| Formula | Space group | Theory | CIELAB lightness | a* | CIELAB b* | C*_ab |
|---|---|---|---|---|---|---|
| rhombohedral Ta₁₂Cr | R3̄m, No. 166 | r2SCAN | 82 | 1 | 5 | 5 |
| orthorhombic TiPd₂Pt₃ | Cmmm, No. 65 | r2SCAN | 85 | 1 | 0.00 | 1 |
| monoclinic Y₃CS₂ | C2/m, No. 12 | r2SCAN | 55 | -6 | -4 | 8 |
| tetragonal La₂NiGa₇ | P4̄m2, No. 115 | r2SCAN | 82 | 1 | 4 | 4 |
| orthorhombic Nb₄AuIn | Cmmm, No. 65 | r2SCAN | 78 | 2 | 2 | 3 |
| Ca3Cu2Sn2P4 | P-3m1 | r²SCAN+rVV10 | 72 | -2 | -4 | 4 |
| orthorhombic Sc₆Pt₂Ga | Immm, No. 71 | r2SCAN | 78 | 0.00 | 6 | 6 |
| monoclinic Ba₂Pd₆GaSn | C2/m, No. 12 | r2SCAN | 77 | -1 | -3 | 3 |
| tetragonal Co₈Si | I4/mmm, No. 139 | r2SCAN | 84 | 0.00 | 4 | 4 |
| BaMgRuGa2 | P4/mmm | r2SCAN | 69 | 0.00 | -4 | 4 |
| AcNiZn2 | Cmcm | r2SCAN | 80 | 2 | -2 | 3 |
| orthorhombic Y₃SiS₂ | Immm, No. 71 | r2SCAN | 62 | 1 | 1 | 1 |
| orthorhombic DyIr₂B₂ | Fddd, No. 70 | r2SCAN | 67 | 0.00 | -6 | 6 |
| tetragonal Cr₂CoIr | I4/mmm, No. 139 | r2SCAN | 82 | -1 | 1 | 2 |
| orthorhombic Zr₂Pd₃Ga₄ | Cmce, No. 64 | r2SCAN | 76 | 2 | 8 | 8 |
| monoclinic Ca₂Mg₂Zn | C2/c, No. 15 | r2SCAN | 89 | 0.00 | 4 | 4 |
| BaMo3As3 | P63/m | r2SCAN | 73 | -2 | -2 | 3 |
| orthorhombic ordered YSe₀.₇₅S₀.₂₅ | Cmmm, No. 65 | r2SCAN | 80 | -1 | 29 | 29 |
| hexagonal SrAu₂Sn | P6₃/mmc, No. 194 | r2SCAN | 80 | 5 | 14 | 15 |
| rhombohedral Sr₂CaPd₇B₂ | R3̄m, No. 166 | r2SCAN | 77 | -1 | 3 | 4 |
| LaPtAl | Pnma | r2SCAN | 76 | 1 | 3 | 3 |
| rhombohedral Sc₄RhGa₂Al | R3̄m, No. 166 | r2SCAN | 75 | 1 | 3 | 3 |
| orthorhombic SrGaSb | Pnma, No. 62 | r²SCAN+rVV10 | 74 | -3 | -2 | 3 |
| Co6IrPt | P-6m2 | r2SCAN | 86 | -1 | -1 | 1 |